DFT results

We ran r2SCAN+rVV10 on tetragonal Bi4 Cs3 In4 (I4/mmm, tetragonal) and found that its total magnetic moment is 0.00 μB/formula unit.